First-principles data

## Be7 Hg1 Te8 (space group P-42m), As replacing Te
r2SCAN, against HSE06's band edges results
defect's acceptor level, above the valence-band top: 0.22 eV
defect's deepest level, from the nearer band edge: 0.22 eV